## AlBe2CuTe4 [No. 82]
HSE06 results
computed least direct gap: 2.41 eV
computed band gap with spin-orbit coupling: 2.14 eV

## MoSc3O6 [No. 148]
r²SCAN+U results
computed least direct gap: 3.07 eV